Within r²SCAN+rVV10, Li2S (110)/ZnSiAs2 (101), lattice match 2 is found to have an ideal work of separation (W_sep) of 0.599 J/m2, a shortest distance across the interface of 2.32 Å and an interface dipole of -0.741 eV.
orthorhombic CuPd14As [Amm2] was studied in r²SCAN, where its Vzz(Cu) equals 3.16 ×10²¹ V/m², its EFG asymmetry parameter η at the Cu site equals 0.09, its magnitude of e²qQ/h at the Cu site equals 16.8 MHz, its position of the highest-frequency peak in the copper NQR spectrum equals 8.42 MHz, its Vzz(As) equals -4.83 ×10²¹ V/m² and its EFG asymmetry parameter η at the As site equals 0.25.
Within SCAN, VCu2Ge [I4/mmm] (+2% uniaxial strain along [110]) is found to have an electronic DOS in a window of about ±0.2 eV centered on the Fermi energy of 0.789 states/eV per atom and a mean Fermi velocity ⟨vF⟩ of 3.728 10⁵ m/s.
Substitutional F on the Se site in monoclinic Ga2Ag2Se3S [C2] (2a (0, 0.72, 0)) was studied in HSE, where its E(−1/+1) - E_VBM equals 1.49 eV and its E_CBM - E(−1/+1) equals 0.15 eV.
Within HSE, CaCo2O4 [Cmcm] is found to have a theoretical minimum direct band gap of 2.93 eV.
tetragonal NiFr2H4 [P42/mnm] was studied in r²SCAN + spin-orbit coupling, where its valence-band spin splitting Δv equals 0.00 meV, its valence-band spin-splitting constant equals 0.00 eV Å, its spin splitting ΔCB equals 0.00 meV and its coefficient α of the linear-in-k spin splitting in the conduction band equals 0.00 eV Å.
rhombohedral FeBi2YO6 [R3] was studied in r²SCAN+U, where its bulk modulus K equals 80 GPa.
6R-CaSi2 [R-3m] was studied in r²SCAN, where its per-axis rms displacement of Ca atoms from equilibrium at 0 K equals 0.052 Å and its per-axis rms displacement of Si atoms from equilibrium at 0 K equals 0.051 Å.
orthorhombic Ca3SrO4 [Cmmm] (temperature: 600, mass of: Sr, mass: 40.1) was studied in Boltzmann equation in r²SCAN, with Sr's mass set to 40.1, where its κl,avg (600 K, BTE, r2SCAN, mass of one element modified) equals 5.58 W/mK, its lattice thermal conductivity along the most conductive direction at 600 K (BTE, r2SCAN, atomic mass of one element changed) equals 5.76 W/mK, its smallest principal component of the lattice thermal conductivity tensor at 600 K from the Boltzmann transport equation with r²SCAN and a modified mass for one element equals 5.29 W/mK, its ratio of maximum to minimum directional lattice thermal conductivity at 600 K from the Boltzmann transport equation with r2SCAN and an altered atomic mass for one element equals 1.09, its direction-averaged κL at 600 K without isotope scattering (r2SCAN phonon BTE, modified atomic mass for one element) equals 5.60 W/mK and its average phonon linewidth-to-frequency ratio at 600 K from the r2SCAN Boltzmann transport equation with the mass of one element modified equals 6.10 %.
monoclinic TaInTl2Cl8 [P2/m] was studied in r²SCAN+rVV10, where its theoretical smallest direct gap including spin–orbit coupling (SOC) equals 0.87 eV.
Within r²SCAN, tetragonal Ga8Ca [I4/mmm] is found to have a number of electrons in occupied 4s states per Ga atom of 1.3, a centre of gravity of the occupied Ga 4s states with respect to the Fermi energy of -5.42 eV, a number of electrons in occupied 4p states per Ga atom of 1.9 and a centre of gravity of the occupied Ga 4p states with respect to the Fermi energy of -4.06 eV.
Within r²SCAN, the (001) monoclinic Ni3P2 surface [C2/m] (NiP termination above Ni) is found to have a perpendicular relaxation of the outermost nickel atoms away from the slab's central plane of -0.26 Å and a perpendicular relaxation of the outermost phosphorus atoms away from the slab's central plane of 0.06 Å.
orthorhombic BaAsF5 [Pbcm] was studied in r²SCAN, where its number of electrons in occupied 2p states per F atom equals 5.7 and its centroid of the occupied F 2p PDOS (E_VBM = 0) equals -3.21 eV.
Within DFT-LDA, MgZn3Y2Si4 [Fmmm] (remark: doubtful: the cell and its end members may not have kept one structure) is found to have a ΔE_mix vs. P4/mmm Mg2YSi2 and P4/mmm Zn2YSi2 of 2.970 meV per atom.
Sr2AuAl [R3m] (on the lattice of Sr2PdAl) was studied in HISS+SOC, where its electronic DOS in a window of about ±0.2 eV centered on the Fermi energy equals 0.665 states/eV per atom and its mean Fermi velocity ⟨vF⟩ equals 4.204 10⁵ m/s.
Within r²SCAN+SOC, orthorhombic Pd3AuW2 [Pmm2] is found to have a heat of formation of 0.1 eV atom⁻¹.
Y2Ge5 [Pmmn] was studied in r²SCAN, where its resistivity–mean free path product along the worst axis equals 106 ×10⁻¹⁶ Ω m².
When unstrained Pt (fcc, Fm-3m) is measured, a = 3.93 Å (300 K). When unstrained Pt (native platinum, Fm-3m) is measured, the density is 21.45 g/cm³. Pt [Fm-3m] (+2.25% biaxial strain in the (111) plane) was studied in r²SCAN, where its lattice parameter a equals 3.965 Å, its volumetric mass density equals 20.82 g/cm³, its average distance from each atom to its closest neighbor equals 2.758 Å, its shortest bond length from Pt to its first coordination sphere equals 2.758 Å, its longest Pt bond length in the first coordination shell equals 2.849 Å and its lattice strain Δd/d0 of the (111) planes equals -2.695 %.
Within r²SCAN, tetragonal Pt5CrAs [P4/mmm] is found to have a heat of formation of -0.3 eV atom⁻¹.
Within r²SCAN, orthorhombic La4SiN2 [Cmcm] is found to have a plasma energy ħω_p of 2.37 eV, an rms band velocity at the Fermi level of 3.09 ×10⁵ m/s, an interconnect figure of merit ρλ of 28.6 ×10⁻¹⁶ Ω m², a lowest plasma frequency ωp of 1.68 eV, a largest intraband plasma frequency of 3.24 eV and a ρλ product along the best axis of 16.5 ×10⁻¹⁶ Ω m².
Substitutional Mg on the Y site in trigonal YCaLiBr6 [P-31c] was studied in r²SCAN+rVV10 with HSE06 band edges (remark: further charges may be stable), where its E(−1/0) - E_VBM equals 1.48 eV and its E_CBM - E(−1/0) equals 3.74 eV.
Mg4Zn3 [P6/mmm] was studied in r²SCAN, where its number of electrons in occupied 3d states per Zn atom equals 10 and its centre of gravity of the occupied Zn 3d states with respect to the Fermi energy equals -7.83 eV.
monoclinic Pd4NbGe [C2/c] was studied in r²SCAN, where its Nb-4d N(EF) per eV per Nb atom equals 1.27, its Pd-4d N(EF) per eV per Pd atom equals 0.31, its Ge-4s N(EF) per eV per Ge atom equals 0.063 and its Ge-4p N(EF) per eV per Ge atom equals 0.35.
tetragonal Al3GaZn4Y2 [P-4m2] was studied in r²SCAN, where its Vzz(Y) equals 4.20 ×10²¹ V/m², its EFG asymmetry parameter η at the Y site equals 0.24, its Vzz(Ga) equals -3.68 ×10²¹ V/m², its EFG asymmetry parameter η at the Ga site equals 0.00, its magnitude of e²qQ/h at the Ga site equals 15.2 MHz and its position of the highest-frequency peak in the gallium NQR spectrum equals 7.61 MHz.
tetragonal Pd4Ca2Ge3Si [P-4m2] was studied in r²SCAN, where its 450 nm reflectance equals 50 %, its 550 nm reflectance equals 68 %, its 633 nm reflectance equals 72 % and its 650 nm reflectance equals 73 %.
Within SCAN, tetragonal AgNi2Y3 [P4/mmm] (remark: doubtful: it includes the strain energy of another functional's geometry) is found to have a heat of formation of -0.4 eV atom⁻¹.
tetragonal Al2Cu2WCr [P4mm] was studied in HSE, where its electronic DOS in a window of about ±0.4 eV centered on the Fermi energy equals 0.261 states/eV per atom and its ΔE_mix vs. P4/nmm CrCuAl and P4/nmm WCuAl equals -13.90 meV per atom.
Within r²SCAN, AgTaTeO6 [P-31c] is found to have a vibrational Helmholtz free energy at 50 K of 66 meV per atom, a vibrational Helmholtz free energy at 100 K of 63 meV per atom, a vibrational Helmholtz free energy at 200 K of 50 meV per atom, a vibrational Helmholtz free energy at 298 K of 30 meV per atom, a vibrational Helmholtz free energy at 600 K of -66 meV per atom and a vibrational Helmholtz free energy at 1000 K of -249 meV per atom.
rhombohedral Ca3TeO6 [R-3] was studied in r²SCAN, where its effective mass of electrons equals 0.53 m₀.
Within r²SCAN, Na2ScCl5 [P4/mmm] is found to have a frequency of the lowest Γ-point optical mode (negative values denote imaginary frequencies) of -103.8 1/cm, an orientationally averaged electronic relative permittivity εr,∞ of 2.539, a direction-averaged n(0) of 1.593 and a ne − no of 0.024.
trigonal SnAs4Se7 [P-3m1] was studied in r²SCAN + spin-orbit coupling (remark: The undoped crystal's own electrons and holes change the coefficient by 10 μV/K or more up to 10¹⁸ per cm³ at 300 K, up to 10¹⁹ at 600 K and up to 10²⁰ at 900 K, and the second set's often at heavier doping and lower temperature too. Those values, of which some even have their sign reversed, hang on the gap, and on giving electrons and holes the same relaxation time. r2SCAN usually makes a gap too narrow. HSE06 gives these bands a gap of 0.42 eV), where its relaxation-time-normalized electrical conductivity of the undoped crystal at 300 K equals 0.0091 ×10¹⁸ per Ω m s, its relaxation-time-normalized electrical conductivity of the undoped crystal at 600 K equals 0.34 ×10¹⁸ per Ω m s and its relaxation-time-normalized electrical conductivity of the undoped crystal at 900 K equals 1.3 ×10¹⁸ per Ω m s.
Vacancy-assisted diffusion of substitutional Mg on In sites in bixbyite In2O3 (charge state -4) was studied in r²SCAN (remark: The guest and the vacancy have formal charges of one sign, so they may repel, and be kept together only by the definition), where its migration barrier for 3D percolation equals 1.98 eV and its energy of the highest saddle point for an impurity jump equals 1.54 eV.